First-principles data

At the r²SCAN level, Mg5PdAu2In2 (space group P4/mbm) shows a C_abs/V of a small sphere in water (400–700 nm) of 11 μm²/μm³ and a C_abs/V of a small sphere in water (700–1350 nm) of 1.9 μm²/μm³.

According to r²SCAN, Ta2NbAl2 (space group P4/mbm) has a ΔHf of -0.27 eV atom⁻¹.

At the HSE level, Vac_{B} in B₁₃C₂Li (space group Imma) (on the 4e position, fractional coordinates 0, 0.25, 0.86) (remark: further charges may be stable) shows a (0/+) defect level above the top of the valence band of 0.71 eV, a (0/+) defect level below the bottom of the conduction band of 2.68 eV, a (-/0) defect level above the top of the valence band of 0.89 eV and a (-/0) defect level below the bottom of the conduction band of 2.50 eV.

According to PET-OMat-S (machine-learned potential), Fe₂MnPdPt₂ (space group P4/mmm) has a C44 of 89.65 GPa, a ν_VRH of 0.312, a longitudinal sound speed in the polycrystalline material of 4.458 km/s, a polycrystalline shear wave velocity of 2.328 km/s and a Debye temperature from elastic constants of 319.8 K.

At the r²SCAN level, SrAg2S2 (space group P-3m1) shows an electron effective mass of 0.19 m_0.

According to AFQMC on cohesion (against r²SCAN), YAgOTe (space group P4/nmm) has an AFQMC correction to E_coh of 0.08 eV atom⁻¹.

According to r²SCAN, Ba8Sr3CaW4O24 (space group P-1) has an E_above_hull of 3 meV/atom, a cohesive energy per atom of 6.11 eV atom⁻¹, a mass per unit volume of 6.71 g/cm³ and a ΔHf (incl. SOC) of -3.006 eV atom⁻¹.

According to r²SCAN, Ir₃PtSc₂Si₄ (space group P-4m2) has an elastic tensor component C11 of 261 GPa, an elastic tensor component C12 of 146 GPa, an elastic tensor component C13 of 166 GPa, an elastic tensor component C33 of 301 GPa, an elastic tensor component C44 of 59.7 GPa and an elastic tensor component C66 of 84.2 GPa.

At the r²SCAN level, MoO2-type technetium(IV) oxide (calculated at 600 K) shows an a-axis lattice thermal conductivity of a single 100 nm grain of 8.9 W m-1 K-1, a b-axis lattice thermal conductivity of a single 100 nm grain of 10 W m-1 K-1 and a c-axis κph within one 100 nm crystallite of 9.2 W m-1 K-1.

At the r²SCAN+rVV10 level, In2MoO6 (space group P42/mnm) shows an atomic volume of 12.2 Å³/atom.

According to r²SCAN, MoN₄ReZr₂ (space group Pmn2₁) has an atomic volume of 11.0 Å³/atom.

According to r²SCAN, SrAu3Ga3 (space group Pmmn) has a hyperbolic bandwidth of 0.00 eV and an average imaginary part of the interband relative permittivity (800–2500 nm) of 50.

According to HSE, C₂H₂CdClN₃ (space group C2/c) has a calculated minimum direct band gap of 5.23 eV and a calculated band gap including spin-orbit coupling of 5.04 eV.

According to PBEsol0, As₃B₄N (space group P-43m) has a ΔH_mix relative to BN (F-43m) and BAs (F-43m) of 481.4 meV/atom.

According to r²SCAN+rVV10, amorphous In₀.₇₃Si₀.₁₄W₀.₁₃O₁.₇₇ (remark: a learned potential made the glass) has an optical relative permittivity ε_opt of 4.07 and a static dielectric constant ε0 of 15.0.

According to r²SCAN, SeSiTh (space group P2₁/m) has a magnetic moment of 0.00 μ_B/atom.